First-principles data

Na₂AgBiO₄ [#13] / DFT-r2SCAN / theoretical density: 6.55 g/cc / E_hull (compound itself excluded from the hull): 48 meV/atom / cohesive energy: 3.49 eV/atom
Hf₃CO₄ [#166] / DFT-r2SCAN / theoretical density: 11.19 g/cc / E_hull (compound itself excluded from the hull): 150 meV/atom / cohesive energy: 7.73 eV/atom